Formula & Space group & Theory & B$_{0}$ [GPa] \\
\hline
Bi$_{7}$Te$_{8}$Se$_{2}$Cl$_{2}$ & R-3m, no. 166 & r2SCAN+rVV10 & 26 \\
Ir$_{2}$BaO$_{6}$ & R3, no. 146 & DFT (r2SCAN) & 90 \\